Calculated properties

crystal & space group & theory & energy of mixing from SrO and CaO in the Fm-3m structure [meV/atom] \\
\hline
Ca₃SrO₄ & Pm3̄m, no. 221 & rigid-ion Morse (force field) & 45.14 \\